Within PET-MAD-S 1.6+D3(BJ) (machine-learned potential), BeCu2SiS3Se (No. 8) is found to have a lowest optical phonon at the zone centre (negative if imaginary) of 94.45 cm⁻¹.
Within DFT-r2SCAN, Hf2VPt9 (P4/mmm) is found to have a states at the Fermi level per eV per atom of its element (Hf 5d) of 0.099, a states at the Fermi level per eV per atom of its element (V 3d) of 0.83 and a states at the Fermi level per eV per atom of its element (Pt 5d) of 0.33.
Within DFT-r2SCAN, Ga3Pt4Sr2Ge (No. 115) is found to have a states at Fermi level with spin-orbit coupling of 0.49 per eV per atom.
Within DFT-HSE06, AlGa4InP6 (No. 156) is found to have a lowest optical phonon at the zone centre (negative if imaginary) of 46.61 cm⁻¹.
When CoCl2 (R-3m) is measured, the ordered moment is 3.1 μB (rhombohedral, for Co, neutron diffraction). Within B3LYP, CdCl2-type CoCl2 (R-3m) (remark: it relaxed far from the starting structure) is found to have a spin moment of Co of 2.66 μB.
Ba3Rh2ZrO9 (P63/mmc) was studied in DFT-r2SCAN, where its rms displacement along one axis at 0 K (Ba) equals 0.037 Å, its rms displacement along one axis at 0 K (Rh) equals 0.029 Å, its rms displacement along one axis at 0 K (Zr) equals 0.032 Å and its rms displacement along one axis at 0 K (O) equals 0.059 Å.
Within HSE06+D3(BJ), SbPSSe2 (No. 8) (remark: doubtful: the cell and its end members may not have kept one structure) is found to have an energy of mixing from P2SSe2 and Sb2SSe2 in the C2/m structure of 47.70 meV/atom.
Within DFT-r2SCAN, SnKSb (No. 156) (temperature: 300) is found to have a lattice thermal conductivity in its best direction at 300 K by the Boltzmann equation in r2SCAN of 2.35 W/(m K), a mean lattice thermal conductivity with one isotope of each element at 300 K by the Boltzmann equation in r2SCAN of 2.10 W/(m K), a share of the heat-carrying phonons' scattering that is by four-phonon collisions at 300 K by the Boltzmann equation in r2SCAN of 17.1 %, a free path beyond which half of the heat is carried at 300 K by the Boltzmann equation in r2SCAN of 19.9 nm, a lattice thermal conductivity along a at 300 K by the Boltzmann equation in r2SCAN of 2.35 W/(m K) and a lattice thermal conductivity along b at 300 K by the Boltzmann equation in r2SCAN of 2.35 W/(m K).